First-principles data

| Formula | Symmetry | Functional | Remark | Result |
|---|---|---|---|---|
| KAg4I5 | P3m1 | HSEsol | - | cell volume (10 atoms) 359.8 Å³ |
| ilmenite-type CaSnO₃ | - | PET-OMAD-S (machine-learned potential) | - | unit cell volume (hexagonal axes, Z = 6) 399.4 Å³; volume per atom 13.31 Å³ |
| AgCaTeF | P4/nmm | vdW-DF-cx | - | unit cell volume (Z = 2) 162.1 Å³ |
| Sc₂RuN₂O₂ | P6̄m2 | GGA-PBEsol | - | unit-cell volume 80.88 Å³; number of atoms in the cell 7; volume per atom 11.55 Å³ |
| trigonal K₃NaCr₂O₈ | - | GGA-PBE | - | cell volume V 233.8 Å³; number of formula units Z 1 |
| ZrTiCu2Si4 | P4mm | GGA-PBEsol | - | volume of the unit cell 114.0 Å³; number of atoms in the cell 8 |
| Mn₆CuAlC₂ | P4/mmm | PET-OMat-S (machine-learned potential) | - | cell volume V (Z = 1) 111.3 Å³ |
| ZnV₂O₆ | C2 | r²SCAN | - | unit cell volume (18 atoms) 396.4 Å³ |
| HfW₂VC₄ | P4/mmm | TM | - | unit cell volume (8 atoms) 83.45 Å³ |
| Ag₃SbS₄ | Pmn2₁ | r²SCAN | - | unit-cell volume 387.4 Å³; number of formula units Z 2 |
| CdHgS₂ | Pmc2₁ | SOGGA11 | - | cell volume V 227.1 Å³; number of atoms in the cell 8; volume per atom 28.39 Å³ |
| Ca5Sn2 | Cccm | r²SCAN | - | unit cell volume (28 atoms) 910.8 Å³ |
| ZnCdHg₆S₄Te₂Se₂ | Cm | PET-OMAD-S (machine-learned potential) | - | unit cell volume 875.6 Å³; number of formula units Z 2; volume per atom 27.36 Å³ |
| K₅AuI₂Br₂ | Cm | GGA-PBEsol | - | cell volume (20 atoms) 769.6 Å³; volume per atom 38.48 Å³ |
| Ta₇O₁₅ | I4̄m2 | r2SCAN+rVV10 | - | cell volume 547.4 Å³; number of atoms in the cell 44 |
| ThOF₂ | I4₁/amd | r2SCAN+rVV10 | - | conventional cell volume (Z = 8) 448.3 Å³ |
| Fe₂Co₃ | I4/mmm | PET-OMat-S (machine-learned potential) | - | volume of the conventional unit cell (Z = 2) 113.7 Å³; volume per atom 11.37 Å³ |
| In₂Ga₂AsSb₂P | Pm | SOGGA | - | unit-cell volume 217.3 Å³; number of formula units Z 1 |
| AgInGa₄Te₂S₂Se₄ | P2 | SevenNet-0 (machine-learned potential) | - | cell volume V 379.4 Å³; number of formula units Z 1 |
| Na2SnH6 | Fm-3m | r2SCAN+SOC | - | conventional cell volume 439.1 Å³; number of atoms in the cell 36 |
| LuAgOS | Cmme | SevenNet-0 (machine-learned potential) | - | conventional cell volume (16 atoms) 274.8 Å³ |
| TaNbRu | Fmm2 | optB86b-vdW | - | volume of the conventional unit cell 198.1 Å³; number of atoms in the cell 12 |
| SrAl13Bi3Sb10Te | P3m1 | r2SCANh | - | volume of the conventional unit cell 850.9 Å³; number of atoms in the cell 28 |
| BaSrZr2O6 | R3m | rigid-ion Morse (force field) | doubtful | conventional cell volume (hexagonal axes) 437.6 Å³; number of atoms in the cell 30 |